Computed values

## SnPtS2Se2 in P3m1
rVV10 results
min. optical phonon freq. at Γ (imag. as negative): 16.90 cm-1

## La3O4Cl in P4/mmm
SG4 results
min. optical phonon freq. at Γ (imag. as negative): -38.45 cm-1
mean high-frequency relative permittivity: 4.302
directionally averaged long-wavelength refractive index: 2.074
double refraction (n$_{e}$ − n$_{o}$): -0.179

## Y2ZrO5 in Cmc21, on the lattice of Bi2ZrO5
r2SCAN results
min. optical phonon freq. at Γ (imag. as negative): 41.43 cm-1
mean high-frequency relative permittivity: 3.634
directionally averaged long-wavelength refractive index: 1.906

## tetragonal Zr$_{3}$Pd$_{4}$As$_{4}$ in I-42m
HSE06 results
min. optical phonon freq. at Γ (imag. as negative): 89.69 cm-1

## infinite-layer SrCuO$_{2}$
PET-OMAD-S (machine-learned potential) results
min. optical phonon freq. at Γ (imag. as negative): 141.9 cm-1

## tetragonal BaCu$_{2}$Ga$_{2}$ in P4/nmm
r2SCAN results
min. optical phonon freq. at Γ (imag. as negative): -43.20 cm-1

## ZrSi2-type hafnium disilicide
r2SCAN results
min. optical phonon freq. at Γ (imag. as negative): 111.6 cm-1

## orthorhombic NiAgAl in Cmcm, using the NiCuAl cell parameters
r2SCAN results
min. optical phonon freq. at Γ (imag. as negative): 50.99 cm-1

## monoclinic Mo$_{3}$Pt in P2/m
HSE06 results
min. optical phonon freq. at Γ (imag. as negative): 69.22 cm-1

## rhombohedral BaAs$_{2}$O$_{4}$ in R-3m
HSE06+D3 results
remark: doubtful: two programs disagree under rVV10
min. optical phonon freq. at Γ (imag. as negative): -141.8 cm-1

## tetragonal Hf$_{4}$W in I4/m
r2SCAN results
min. optical phonon freq. at Γ (imag. as negative): 52.47 cm-1

## hexagonal LuTaAs$_{2}$ in P6$_{3}$/mmc
PBEsol results
min. optical phonon freq. at Γ (imag. as negative): 64.76 cm-1

## trigonal ScGaWO$_{6}$ in P-31c
PBEsol results
min. optical phonon freq. at Γ (imag. as negative): 65.85 cm-1
mean high-frequency relative permittivity: 5.710
directionally averaged long-wavelength refractive index: 2.390
double refraction (n$_{e}$ − n$_{o}$): -0.224

## trigonal Sr$_{2}$CaO$_{3}$ in P-3m1, under biaxial strain of -0.5% in the (0001) plane
rigid-ion Morse (force field) results
min. optical phonon freq. at Γ (imag. as negative): 110.9 cm-1

## In2AlN3 in P3m1, at 5 GPa
PBEsol results
min. optical phonon freq. at Γ (imag. as negative): 65.73 cm-1
Tr(κ$_{L}$)/3 at 300 K: 64.47 W m⁻¹ K⁻¹
300 K lattice thermal conductivity (LTC) transverse to the c axis: 72.55 W m⁻¹ K⁻¹
κ$_{L}$,c(300 K): 48.33 W m⁻¹ K⁻¹
isotopically pure lattice thermal conductivity κ$_{pure}$ at 300 K, averaged over x, y and z: 64.91 W m⁻¹ K⁻¹

## trigonal ordered Hf$_{0.5}$Ti$_{2.5}$C$_{2}$ in P3m1
PET-OMat-S (machine-learned potential) results
min. optical phonon freq. at Γ (imag. as negative): -41.12 cm-1

## In4P3Sb in R3m
PBEsol results
min. optical phonon freq. at Γ (imag. as negative): 30.64 cm-1

## tetragonal ZrVSn in P4/nmm
PBEsol results
min. optical phonon freq. at Γ (imag. as negative): 78.98 cm-1

## YMn2Pb2 in I4/mmm
HSE06 results
remark: not the ground state
min. optical phonon freq. at Γ (imag. as negative): 41.43 cm-1

## orthorhombic ordered MnS$_{0.5}$Te$_{0.5}$ in Pmn2$_{1}$, under an applied pressure of 1.5 GPa
r2SCAN results
min. optical phonon freq. at Γ (imag. as negative): 41.12 cm-1

## trigonal CaNi$_{2}$AgZn$_{2}$ in P-3m1
PBEsol results
min. optical phonon freq. at Γ (imag. as negative): 87.73 cm-1

## monoclinic Nb$_{2}$TaMo$_{3}$ in P2/m
PBEsol results
min. optical phonon freq. at Γ (imag. as negative): 107.8 cm-1
electron-phonon coupling parameter: 0.317
electron MFP at 300 K: 13.35 nm

## rhombohedral ordered Cs$_{0.5}$Rb$_{0.5}$H in R3m
r2SCAN results
min. optical phonon freq. at Γ (imag. as negative): 42.65 cm-1
mean high-frequency relative permittivity: 2.804
directionally averaged long-wavelength refractive index: 1.675
double refraction (n$_{e}$ − n$_{o}$): 0.024

## monoclinic strontium dialuminate in C2/c, under biaxial strain of +1% in the (001) plane
r2SCAN results
min. optical phonon freq. at Γ (imag. as negative): 101.1 cm-1
mean high-frequency relative permittivity: 2.652
directionally averaged long-wavelength refractive index: 1.629
measured: unstrained SrAl4O7 (C2/c): refractive index 1.64 (at 589 nm, greatest principal value)